Simulation summary

Within DFT-r2SCAN, tetragonal Mn2Fe2Ni2GaAl [P-4m2] is found to have a unit cell volume of 96.08 Å³, a number of atoms in the cell of 8 and a volume per atom of 12.01 Å³.